{"formula": "HfZrO₄", "sg": "Pmn2₁", "xc": "r2SCAN", "unit cell volume [Å³]": 151.7, "number of atoms in the cell": 12}
{"formula": "Ca₂CrN₃", "sg": "P1̄", "xc": "r2SCAN", "cell volume V (Z = 2) [Å³]": 162.8, "volume per atom [Å³]": 13.57}